First-principles data

When Nb2TaSe4 in C2/m, No. 12 is calculated with r2SCAN, the Nb NQCC (absolute value) is 10.8 MHz and the highest ν_NQR(Nb) is 1.69 MHz.

We ran r2SCAN on MoBaAsO6 in P-31c, No. 163 and found that its largest single-site spin moment (m_max) is 0.802 Bohr magnetons and its energy relative to the P312 ordering is -0.626 meV/atom.

We ran r2SCAN on TiNi2Si in P6_3/mmc, No. 194 and found that its V/N is 12.3 Å³ per atom.

When FeCl2 (iron(II) chloride) in C2/m, No. 12 is calculated with r²SCAN+U+rVV10, the hole effective mass along the a axis is 2.9 m_0 and the b-axis hole mass mh,b is 18 m_0.

When In2AuMg4 in I4/mmm, No. 139 is calculated with r2SCAN, the bare Drude plasma energy is 6.89 eV, the minimum unscreened ħω_p over polarizations is 5.51 eV, the lowest volume plasmon energy Ep is 10.84 eV, the LSPR quality factor −ε′/ε″ (λ = 633 nm) is 1.3, the solar absorptivity of the opaque material is 20 % and the visible light transmission (VLT) through a 10 nm film is 20 %.

When monoclinic sodium nickelate is calculated with r²SCAN+U, the first moment of the normalized sodium partial phonon density of states is 241 cm⁻¹, the first moment of the normalized nickel partial phonon density of states is 295 cm⁻¹ and the first moment of the normalized oxygen partial phonon density of states is 444 cm⁻¹.

We ran vdW-DF-cx on BiSeBr in P63mc and found that its lowest optical phonon frequency at Γ (imaginary shown as negative) is 23.14 cm⁻¹.

When AuCoLa2 in Amm2, No. 38 is calculated with r2SCAN, the C11 is 68.0 GPa, the C12 is 51.9 GPa, the C13 is 51.2 GPa, the C22 is 78.4 GPa, the C23 is 52.0 GPa and the C33 is 95.9 GPa.

We ran r²SCAN+rVV10 on CdIBr in P3m1 and found that its n-type DOS effective mass is 0.27 m_0, its effective conduction band density of states (300 K) is 3.5e+18 cm⁻³, its energy of the next conduction band above the lowest one is 2.43 eV, its hole eff. mass is 1.3 m_0, its effective hole mass for density of states calculations is 3.7 m_0 and its effective density of states in the valence band at room temperature is 1.8e+20 cm⁻³.

When Zn2Pt3Sr3 in Cmcm, No. 63 is calculated with r2SCAN, the EFG tensor eigenvalue Vzz for Zn is 2.59 ×10²¹ V/m², the EFG asymmetry parameter η at the Zn site is 0.68, the Zn NQCC (absolute value) is 7.64 MHz and the highest ν_NQR(Zn) is 2.13 MHz.

We ran r²SCAN+rVV10 with HSE06 band edges on cubic ScPdSb(100) covered by cubic PbSe(100), coincidence cell 3 and found that its ΔEv (PbSe relative to ScPdSb) is -0.968 eV and its ΔEc (PbSe relative to ScPdSb) is -1.06 eV.

We ran HSE06 on ZnInAsSe in R3m and found that its theoretical smallest direct band-gap energy Eg,dir is 1.02 eV.

When GaPt3La2 in Fmmm, No. 69 is calculated with r2SCAN, the ρλ along the worst axis is 28.4 ×10⁻¹⁶ Ω m².

We ran r2SCAN on AlNi6Zr in P4/mmm, No. 123 and found that its width of the hyperbolic region is 0.00 eV and its average interband dielectric loss factor ε″ over the 800–2500 nm band is 39.

We ran vdW-DF2 on NiO (nickel(II) oxide) in I4/m, No. 87 (lattice fixed to that of SnO) and found that its net magnetic moment μ is 0.72 Bohr magnetons per atom.

When HfYB4 in Immm, No. 71 is calculated with LDA, the DOS near EF (about ±0.2 eV) is 0.207 states/eV per atom.